Compound  Symmetry  System  Functional  Remark  Result  expt.
ScAu₈Ga₂  C2/m  -  r2SCAN meta-GGA  -  lightness in the CIE L*a*b* color space 85; a* 0.00; CIELAB b* 1; chroma C* 1  -
IrAuSn₂  P-3m1  -  r2SCAN meta-GGA  -  rms Fermi velocity 0.95 ×10⁶ m/s; ω_log 9.1 meV; Allen–Dynes root-mean-square phonon frequency ω2 11 meV; λ⟨(ħω)²⟩ 64 meV²; energy below which phonons contribute 50% of the EPC constant λ 8.1 meV; maximum phonon energy 24 meV  -
KYGe₂O₆  C2/c  -  r2SCAN shifted to the HSE06 gap  -  direct absorption edge (α = 1 μm⁻¹) 5.80 eV; calculated absorption onset energy minus bandgap 0.31 eV; direct absorption edge (α = 10 μm⁻¹) 6.50 eV; α at 589 nm (direct transitions only) 0.00 per μm; maximum theoretical PV efficiency for a 0.5-micrometer-thick absorber (direct absorption only) 0.0 %  -
gamma'-Bi₂MoO₆  -  -  GGA-PBE  -  total (electronic + ionic) dielectric constant 36.2  -
KZn₂(BO₃)Cl₂  R32  electron transport  r2SCAN with spin–orbit coupling  -  thermoelectric power at 900 K and a carrier density of 1e+18 cm⁻³ -549 μV K⁻¹; thermoelectric power at 900 K and a carrier density of 1e+19 cm⁻³ -352 μV K⁻¹; thermoelectric power at 900 K and a carrier density of 1e+20 cm⁻³ -168 μV K⁻¹  -
K₂Ni₃F₈  C2/m  -  r2SCAN+U  -  lattice vibrational free energy at 50 K 47 meV/atom; lattice vibrational free energy at 100 K 45 meV/atom; lattice vibrational free energy at 200 K 32 meV/atom; lattice vibrational free energy at 298 K 11 meV/atom; lattice vibrational free energy at 600 K -96 meV/atom; lattice vibrational free energy at 1000 K -295 meV/atom  -
BaVO₂(AsO₄)  P2₁/c  -  r2SCAN meta-GGA  -  effective electron mass at 41° to the ab-plane normal 12 m_e; electron effective mass along [010] 13 m_e; electron effective mass along a direction 41° from [100] 27 m_e  -
Sr₂V₂O₇ (strontium pyrovanadate)  C2/m  molybdenum atom occupying a vanadium lattice site (Mo_V)  DD-RSH-CAM  -  (+/0) donor level above the valence band 4.89 eV; (+/0) donor level below the conduction band 2.17 eV  -
quadruple perovskite Cu₃Mn₄ThO₁₂  -  -  r2SCAN+U  -  stiffness matrix element C11 310 GPa; stiffness matrix element C12 164 GPa; stiffness matrix element C44 103 GPa  -
K2NiF4-type Cs2CdCl4  I4/mmm  -  r2SCAN+rVV10  without LO-TO splitting  highest optical phonon frequency at Γ 249 1/cm  -
RhAuSn4  Pbam  -  r2SCAN meta-GGA  -  ħω_p (intraband, unscreened) 3.87 eV; minimum principal-axis bare plasma energy ħω_p,min 3.80 eV; lowest plasmon frequency 14.29 eV; plasmonic FOM (−Re ε/Im ε) at 633 nm 0.11; solar absorptance of an opaque sample 35 %; visible light transmission (VLT) through a 10 nm film 14 %  -
Sr2Ru12P7  P-6  -  r2SCAN meta-GGA  -  lightness in the CIE L*a*b* color space 77; a* 1; CIELAB b* 2; chroma C* 3  -
Mg3NiRu2Sn3  P-62m  -  r2SCAN meta-GGA  -  DOS at EF with SOC 0.44 per eV per atom  -
In₀.₃₇₅Al₀.₄₃₇₅Ga₀.₁₈₇₅As/In₀.₅₆₂₅Al₀.₄₃₇₅As₀.₀₆₂₅P₀.₉₃₇₅ heterojunction grown on InP(001)  -  -  HSE06 with spin–orbit coupling  -  conduction band lineup (In₀.₅₆₂₅Al₀.₄₃₇₅As₀.₀₆₂₅P₀.₉₃₇₅ measured from In₀.₃₇₅Al₀.₄₃₇₅Ga₀.₁₈₇₅As) 0.239 eV; valence band lineup (In₀.₃₇₅Al₀.₄₃₇₅Ga₀.₁₈₇₅As measured from In₀.₅₆₂₅Al₀.₄₃₇₅As₀.₀₆₂₅P₀.₉₃₇₅) 0.330 eV; calculated energy gap of In₀.₃₇₅Al₀.₄₃₇₅Ga₀.₁₈₇₅As 1.28 eV; calculated energy gap of In₀.₅₆₂₅Al₀.₄₃₇₅As₀.₀₆₂₅P₀.₉₃₇₅ 1.84 eV  -
Ni2CoSe4  Cm  -  r2SCAN with spin–orbit coupling  -  magnetic anisotropy energy (MAE) 0.19 meV per magnetic atom  -
Ti4NiPd  Cmmm  on the lattice of Ti4PdAu  HSE06 hybrid DFT  -  frequency of the lowest Γ-point optical mode (negative values denote imaginary frequencies) -101.3 1/cm  -
VFe₄Sn  F-43m  -  r2SCAN with spin–orbit coupling  -  spin magnetization μ₀M 1.21 T  -
Cs₂Sb₂B₂O₇  P-3m1  -  r2SCAN meta-GGA  -  average electron effective mass 0.70 m_e  -
PdAu₈Al₂  C2/m  -  r2SCAN meta-GGA  -  absolute value of the nuclear quadrupole coupling constant of aluminum 3.23 MHz; highest Al NQR frequency 0.871 MHz  -
Y₃SeBr₄Cl₃  P3m1  -  r2SCAN+rVV10  -  mh* (ab plane) 19 m_e; effective hole mass along the crystallographic c axis 2.5 m_e  -
TlNpSn₂I₈  P2/m  -  r2SCAN+U  -  EFG Vzz (Tl) 5.41 ×10²¹ V/m²; Tl-site field-gradient asymmetry parameter 0.71; EFG Vzz (Sn) -3.05 ×10²¹ V/m²; Sn-site field-gradient asymmetry parameter 0.47  -
Cs2Ru(NO)(C2O4)Cl3  P-1  -  r2SCAN with spin–orbit coupling  -  spin-orbit-induced spin splitting in the valence band 0.00 meV; linear-in-k valence-band spin-splitting parameter 0.00 eV Å; CB spin splitting 0.00 meV; conduction band spin splitting parameter αc 0.00 eV Å  -
Ir4Pt2Al3Co3  I4/mmm  -  GGA-PBEsol  -  magnetic moment 0.38 μB per atom  -
Ba₂YAmO₆  Fm-3m  -  r2SCAN meta-GGA  -  energy above the convex hull 15 meV/atom; crystal binding energy relative to isolated atoms 5.94 eV atom⁻¹; theoretical density 7.15 g cm⁻³; formation energy with SOC -3.247 eV atom⁻¹  -
Sr4PdPt  P4/mmm  -  r2SCAN meta-GGA  -  DOS at EF with SOC 0.11 per eV per atom  -
K₂ZrClI₃Br₂  Cm  -  r2SCAN meta-GGA  -  maximum zone-centre phonon frequency ω_max of the modelled cell 292.7 1/cm  -
Mg₂Ni₂Sn  C2/c  -  r2SCAN meta-GGA  -  DOS at EF 0.49 per eV per atom  -
CaHgNi₄  F-43m  -  DFT-LDA  -  magnetic moment 0.00 μB per atom  -
Ag2CdSiSe3S  Cm  -  r2SCAN+rVV10  -  V/N 24.3 Å³/atom  -
LiB₆C  Amm2  -  r2SCAN meta-GGA  -  EFG Vzz (Li) -0.105 ×10²¹ V/m²; Li-site field-gradient asymmetry parameter 0.82; absolute value of the nuclear quadrupole coupling constant of lithium 0.101 MHz; highest Li NQR frequency 0.056 MHz; EFG Vzz (C) 4.33 ×10²¹ V/m²; C-site field-gradient asymmetry parameter 0.10  -
2H-zinc sulphide  -  shear strain of +1.5% between the [0001] and [11-20] directions  HSE06+BSE  -  refractive index at λ = 589 nm from the Bethe–Salpeter equation 2.585  unstrained ZnS (sphalerite, F-43m): refractive index = 2.37 (at 589 nm, mineral)
AgAlS₂(101)/Ag₃AsS₄(010) junction  -  -  r2SCAN+rVV10  -  work of separation 0.47 J/m2; closest atomic contact across the interface 2.50 Å; interfacial dipole energy 0.18 eV  -